C14H20CuN4O12Zn [P-1], (10-2) surface, ending in half a plane of H4O2 over HO, from the bulk band edges by HSE06 => surface ionisation energy 6.1 eV
Ni2CuIn [Pmmn] by r²SCAN => Bader volume averaged over Ni sites 12.3 Å³, Bader volume averaged over Cu sites 12.1 Å³, Bader volume averaged over In sites 14.9 Å³
Sc2Sb [P4/nmm, tetragonal] by r²SCAN => bulk modulus K 77 GPa
TiZn2 Laves phase by r²SCAN => maximum local magnetic moment 1.10 μB, magnetization 0.36 T, absolute spin polarisation at the Fermi level 4 %, ferromagnetic stabilization energy relative to the lowest competing magnetic order 51 meV per magnetic atom
dirubidium manganese tetrachloride [I4/mmm, tetragonal] by r2SCAN+U+rVV10 (remark: without LO-TO splitting) => highest optical phonon frequency at Γ 263 cm^-1
Y3ZnAl3Ge2 [P-62m, hexagonal] by r²SCAN => spectral reflectance R(λ) at 450 nm 57 %, spectral reflectance R(λ) at 550 nm 54 %, spectral reflectance R(λ) at 633 nm 57 %, spectral reflectance R(λ) at 650 nm 58 %
KPbCo2Cl8 [R-3, rhombohedral] by r2SCAN+U+rVV10 => NN Co–Cl separation 2.20 angstrom, NN Pb–Cl separation 2.79 angstrom, NN K–Cl separation 3.49 angstrom
a-Si11Se89 by r2SCAN+rVV10 (remark: a learned potential made the glass) => dens. 3.95 g/cm³
Ac3ZnFe2O9 [P-3m1, trigonal] by r2SCAN+U => DOS at EF 0.11 per eV per atom
cubic RuAl(110)/hexagonal Mg(10-11) interface by r2SCAN+rVV10 => work of separation W_sep 2.76 J m-2, shortest interfacial contact distance 2.58 angstrom, work function difference (RuAl minus Mg) 0.99 eV
ilmenite-type ZnGeO3 [R-3] by r²SCAN => specific heat cv at 298 K 0.493 J g⁻¹ K⁻¹
Ti4O3F9 [C2] by r2SCAN+U shifted to the HSE06 gap => calculated absorption onset relative to the band gap 0.42 eV, direct absorption onset at α = 10 μm⁻¹ 1.36 eV, α at 589 nm (direct transitions only) 18 per μm, limiting efficiency of a 0.5-micrometre-thick solar cell based on the direct absorption spectrum 20.4 %
SO3 [P21/c], at 300 K by r2SCAN+rVV10 => frequency ω at which the normalized cumulative κL reaches 50% 264 cm^-1, frequency ω at which the normalized cumulative κL reaches 90% 605 cm^-1
Li2BaSiSe4 [I-42m, tetragonal] by r2SCAN+rVV10 => energy above the hull (EAH) 0.0 meV per atom, crystal binding energy relative to isolated atoms 4.06 eV per atom, mass per unit volume 4.14 g/cm³; vs experiment: density 4.16 g/cm³ (tetragonal, calculated from X-ray cell)
LaZnSi [P63/mmc, hexagonal] by r²SCAN => electronic density of states near the Fermi level (within about 0.2 eV) 0.633 states/eV per atom
Sr5Ca3Mn7TiO24 [Cm, monoclinic] by r2SCAN+U => titanium electric field gradient (Vzz) -0.196 ×10²¹ V/m², (Vxx − Vyy)/Vzz at the Ti site 0.20, magnitude of the Ti quadrupole coupling constant 1.17 MHz, frequency of the uppermost Ti NQR line 0.250 MHz
HfPtAl [P-62c, hexagonal] by r²SCAN => unscreened Drude plasma energy 2.07 eV, smallest eigenvalue of the unscreened plasma frequency tensor 1.33 eV, lowest plasmon energy 18.25 eV, solar absorptance αs (opaque) 46 %, T_lum (film thickness 10 nm) 18 %, spectral width of the hyperbolic regime 0.09 eV
YPt2In3 [P6/mmm, hexagonal] by r²SCAN => spectral reflectance R(λ) at 450 nm 46 %, spectral reflectance R(λ) at 550 nm 49 %, spectral reflectance R(λ) at 633 nm 46 %, spectral reflectance R(λ) at 650 nm 47 %
BaYF5 [P4/mmm, tetragonal], biaxially strained by -1.5% in the (001) plane by r2SCAN+D3(BJ) => lowest Γ-point phonon frequency excluding acoustic modes (imaginary reported as negative) 97.04 cm^-1, direction-averaged optical dielectric constant 2.568, directionally averaged long-wavelength refractive index 1.603, Δn (ne − no) -0.022
MgCd3Te4 [Amm2] by r²SCAN => lowest Γ-point phonon frequency excluding acoustic modes (imaginary reported as negative) 29.35 cm^-1, direction-averaged optical dielectric constant 6.737, directionally averaged long-wavelength refractive index 2.596
FeCo4Ge3 [P4/mmm, tetragonal] by GGA-PBEsol (remark: without LO-TO splitting) => highest optical phonon frequency at Γ 249 cm^-1
monoclinic chromic chloride by vdW-DF-cx => enthalpy of formation -1.3 eV per atom; vs experiment: formation enthalpy -1.45 eV/atom (monoclinic)
Sb2SiTe4 [R-3m, rhombohedral], negative charge carriers (e⁻) by r2SCAN + SOC (remark: The undoped crystal's own electrons and holes change the coefficient by 10 μV/K or more up to 10¹⁹ per cm³ at 300 K, up to 10²⁰ at 600 K and up to 10²⁰ at 900 K, and the second set's often at heavier doping and lower temperature too. Those values, of which some even have their sign reversed, hang on the gap, and on giving electrons and holes the same relaxation time. r2SCAN usually makes a gap too narrow. HSE06 gives these bands a gap of 0.13 eV) => thermoelectric power (TEP) at 300 K with doping of 1e+18 per cubic centimetre -55 μV K⁻¹, thermoelectric power (TEP) at 300 K with doping of 1e+19 per cubic centimetre -174 μV K⁻¹, thermoelectric power (TEP) at 300 K with doping of 1e+20 per cubic centimetre -87 μV K⁻¹, thermoelectric power (TEP) at 300 K with doping of 1e+21 per cubic centimetre -64 μV K⁻¹
PtAuAl4 [P4/mmm, tetragonal] by r²SCAN => T_lum (film thickness 10 nm) 64 %, spectral width of the hyperbolic regime 0.00 eV, absorptive part ε2 of the interband dielectric function averaged from 800 to 2500 nm 19